DFT results

## hexagonal Pd2Zn4GaAl (P-6m2, No. 187)
DFT-r2SCAN results
minimum Pd–Al interatomic distance: 2.45 Å
minimum Pd–Ga interatomic distance: 2.45 Å
minimum Pd–Zn interatomic distance: 2.58 Å